First-principles data

1. GaAl3N2As2 [P1, #1]: r²SCAN unit cell volume 125.5 Å³, number of formula units Z 1, volume per atom 15.69 Å³
2. InGaAlP3 [C222, #21]: GFN1-xTB (tight binding) unit cell volume 555.4 Å³, number of formula units Z 4, volume per atom 23.14 Å³
3. CsFe6Co14Ga10 [P-4m2, #115]: r²SCAN unit cell volume 426.2 Å³, number of formula units Z 1
4. TiFeAl [I4mm]: SevenNet-l3i5 (machine-learned potential) (remark: doubtful: it relaxed to a cell whose proportions differ from the given one's by over 8%) unit cell volume 80.02 Å³, number of atoms in the cell 6
5. Sb2S3 [Pnma, #62]: PBE+D3(BJ) unit cell volume (Z = 4) 468.2 Å³, volume per atom 23.41 Å³
6. TiTaVSi6 [P2, #3]: PET-MAD-S 1.6 (machine-learned potential) unit cell volume (9 atoms) 121.6 Å³
7. Na4WO5 [P-1]: r2SCAN+U unit cell volume 237.8 Å³, number of atoms in the cell 20
8. Sc4N [P2/m, #10]: r²SCAN unit cell volume 483.8 Å³, number of formula units Z 5, volume per atom 19.35 Å³